According to r2SCAN+rVV10, averaged at 300 K, Zr2OsPtSb2 (space group P-4m2) has a mean hole effective mass m<sub>h</sub>* of 0.52 m_e.
According to r2SCAN+rVV10, averaged at 300 K, NaBiS2 (space group Fd-3m) has a mean hole effective mass m<sub>h</sub>* of 1.84 m_e.
At the r2SCAN+rVV10, averaged at 300 K level, NaScIn2Cl6 (space group Fm-3m) shows a mean hole effective mass m<sub>h</sub>* of 1.00 m_e.
According to r2SCAN+rVV10, averaged at 300 K, MgMnCl6 (space group R3) has a mean hole effective mass m<sub>h</sub>* of 4.78 m_e.
According to r2SCAN+rVV10, averaged at 300 K, ReAlSi (space group P4/nmm) has a mean hole effective mass m<sub>h</sub>* of 0.37 m_e.
According to r2SCAN, averaged at 300 K, LaCuSe<sub>2</sub> (space group P2<sub>1</sub>/c) has a mean hole effective mass m<sub>h</sub>* of 0.49 m_e.
According to r2SCAN+rVV10, averaged at 300 K, chalcopyrite AgAlTe<sub>2</sub> has a mean hole effective mass m<sub>h</sub>* of 0.57 m_e.
According to r2SCAN, averaged at 300 K, MgZnO<sub>2</sub> (space group R-3m) has a mean hole effective mass m<sub>h</sub>* of 2.16 m_e.